First-principles data

| Compound | Space group | Case | Functional | Remark | Result |
|---|---|---|---|---|---|
| CaPd2Zn9 | P6/mmm | - | DFT (r2SCAN) | - | width of the hyperbolic region 0.00 eV; mean imaginary dielectric constant ε₂ due to interband transitions at wavelengths of 800 to 2500 nm 51 |
| ordered W0.5Mo0.5Si2 | P4/nmm | - | PET-OMat-S (machine-learned potential) | without LO-TO splitting | top zone-centre optical mode 429 1/cm |
| Ca1.25Sr0.75SiO4 | P2_1/c | random substitutional alloy | DFT (r2SCAN) | - | ΔH_mix 13.0 meV atom⁻¹; interaction parameter Ω 0.194 eV per shared site; ρ 3.81 g/cm3; departure of the cell volume from Vegard's law (positive if larger) 0.6 % |
| AlGaTe3 | Pmm2 | - | DFT (r2SCAN) | - | mean atomic volume 32.6 Å³/atom |
| RbNbO3 | P4mm | - | DFT (r2SCAN) | - | elastic stiffness constant C11 172 GPa; elastic stiffness constant C12 110 GPa; elastic stiffness constant C13 50.2 GPa; elastic stiffness constant C33 37.4 GPa; elastic stiffness constant C44 34.9 GPa; elastic stiffness constant C66 73.1 GPa |
| Ca2SnP | Cmcm | - | r²SCAN+rVV10 | - | bulk modulus K 40 GPa |
| hexagonal FeInO3 | P6_3/mmc | - | DFT (r2SCAN) | - | Weiss temperature -1140 K |
| LiCaBi | Pnma | - | r²SCAN+rVV10 | - | rms vibrational amplitude of Bi in the a direction at 298 K 0.100 Å; √⟨u_b²⟩ of Bi at 298 K 0.091 Å; root-mean-square displacement of bismuth along the c axis at 298 K 0.105 Å |
| potassium antimonide (0001) (P6_3/mmc) on a K2Pt(111) (Fm-3m) substrate | - | - | r²SCAN+rVV10 with HSE06 band edges | - | valence band lineup (film measured from the substrate) 1.10 eV; conduction band lineup (film measured from the substrate) 0.143 eV |
| ordered Cd0.4Hg0.6S0.6Se0.4 | Imm2 | +1.2% biaxial strain in the (001) plane | Stillinger-Weber (force field) | - | lowest ω_opt(Γ) (< 0 if imaginary) 43.78 1/cm |
| Ti4Ru5Sn | P4/mmm | - | DFT (r2SCAN) | - | average Ti Bader charge 1.47 e; average Ru Bader charge -1.28 e; average Sn Bader charge 0.55 e |
| AgAuSb2Te2 | Cc | - | r²SCAN+rVV10 | - | calculated band gap 0.43 eV |
| ZnNiTcO4 | C222_1 | - | r²SCAN+U | - | mean atomic volume 10.8 Å³/atom |
| Al17O21N3 | P1 | - | DFT (r2SCAN) | signs depend on the cell's orientation | piezoelectric matrix element e21 (stress-charge form) 0.04 C/m2; piezoelectric matrix element e22 (stress-charge form) -0.11 C/m2; piezoelectric matrix element e23 (stress-charge form) 0.04 C/m2; piezoelectric matrix element e24 (stress-charge form) 0.03 C/m2; piezoelectric matrix element e25 (stress-charge form) 0.00 C/m2; piezoelectric matrix element e26 (stress-charge form) 0.01 C/m2 |
| MnCo | Pmma | at 2 GPa | PET-OMAD-S (machine-learned potential) | without LO-TO splitting | top zone-centre optical mode 309 1/cm |
| FeTaTe4 | C2/m | - | r²SCAN+rVV10 | - | d_min (interlayer, atom to atom) 3.82 Å |
| ZrBrCl2 | Amm2 | - | r²SCAN+rVV10 | - | electron DOS effective mass 2.8 mₑ; 300 K effective density of conduction-band states NC 1.2e+20 cm⁻³; energy separation to the next conduction band 0.15 eV; mh 0.24 mₑ; m*_DOS,h 4.5 mₑ; 300 K effective density of valence-band states NV 2.4e+20 cm⁻³ |
| AuPa(PO4)2 | C2/m | - | DFT (r2SCAN) | - | mean atomic volume 18.0 Å³/atom |
| Mn2VO5 | C2/c | - | r²SCAN+U | - | Pugh ratio (K/G) 2.05; vl 6.77 km/s; transverse acoustic velocity 3.68 km/s; average elastic wave velocity vm 4.11 km/s; θD 530 K; minimum lattice thermal conductivity κ_min 1.5 W/mK |
| ordered InP0.5As0.25Sb0.25 | P-4m2 | neutral As-on-P antisite defect, 32-atom cell | hybrid DFT (HSE06) | - | calculated largest gap near EF 0.493 eV; calculated HOMO-LUMO energy gap ΔEHL 0.493 eV |
| AgVTe4 | C2/m | - | r²SCAN+rVV10 | - | average QTAIM atomic volume of Ag 21.4 Å^3; average QTAIM atomic volume of V 12.3 Å^3; average QTAIM atomic volume of Te 33.0 Å^3 |
| Mg6GeO8 | Fm-3m | Mg-on-Ge antisite defect | r²SCAN with HSE06 band edges | further charges may be stable | emission linewidth at 300 K for electron capture by the -1 charge state 0.72 eV |
| K3AuI2 | Immm | - | r²SCAN+rVV10 | - | energy above hull (E_hull) 53 meV atom⁻¹; cohesive energy 2.75 eV/atom; ρ 3.87 g/cm3; formation enthalpy with spin-orbit coupling -1.133 eV/atom |
| VSi4C5 | P3m1 | - | PET-OMat-S (machine-learned potential) | without LO-TO splitting | top zone-centre optical mode 859 1/cm |